Calculations on La2Ga3Sn3 in Pmmm, no. 47 with r2SCAN meta-GGA yield an energy above hull of 88 meV/atom, a cohesive energy of 3.81 eV/atom, a states at Fermi level of 0.46 per eV per atom, an unenhanced Sommerfeld coefficient of 8.64 mJ/(mol K²), a density of 7.03 g/cm³ and a formation energy with spin-orbit coupling of -0.540 eV/atom.
With r2SCAN meta-GGA, we obtain for YMg14Ni in Amm2, no. 38 an energy above hull of 74 meV/atom, a cohesive energy of 2.03 eV/atom, a states at Fermi level of 0.43 per eV per atom, an unenhanced Sommerfeld coefficient of 16.2 mJ/(mol K²) and a density of 2.28 g/cm³.
Calculations on La2Rh4GeP3 in P-4m2 with r2SCAN meta-GGA yield an energy above hull of 36 meV/atom, a cohesive energy of 5.50 eV/atom, a states at Fermi level of 0.59 per eV per atom, an unenhanced Sommerfeld coefficient of 13.8 mJ/(mol K²) and a density of 8.20 g/cm³.
Calculations on Mg4PtAg3 in P4/mmm with r2SCAN meta-GGA yield an energy above hull of 5 meV/atom, a cohesive energy of 3.03 eV/atom, a states at Fermi level of 0.28 per eV per atom, an unenhanced Sommerfeld coefficient of 5.36 mJ/(mol K²), a density of 7.39 g/cm³ and a formation energy with spin-orbit coupling of -0.381 eV/atom.